CuAlTiS4 (Imma) / r2SCAN / field gradient Vzz (Cu): -1.54 ×10²¹ V/m² / field gradient's asymmetry (Cu): 0.74 / quadrupole coupling size (Cu): 8.19 MHz / highest NQR line (Cu): 4.45 MHz / field gradient Vzz (Al): 1.30 ×10²¹ V/m² / field gradient's asymmetry (Al): 0.33
krypton (Kr) (P6_3/mmc), +1% strain applied along the [1-100] axis / r²SCAN+D3(BJ) / hole mass (harmonic mean over directions): 2.286 m_e / energy relative to the unstrained cell: 0.072 meV/atom / uniaxial stress, positive in tension: 0.048 GPa
ZrFe2SiP (I4mm) / r2SCAN / states at the Fermi level: 0.49 per eV per atom
HfTiMoAl (P4mm) / r2SCAN / electrons per atom (filled shells, Hf 5d): 3.0 / band centre from the Fermi level (filled shells, Hf 5d): -1.94 eV / electrons per atom (filled shells, Ti 3d): 2.8 / band centre from the Fermi level (filled shells, Ti 3d): -1.50 eV / electrons per atom (filled shells, Mo 4d): 5.4 / band centre from the Fermi level (filled shells, Mo 4d): -1.71 eV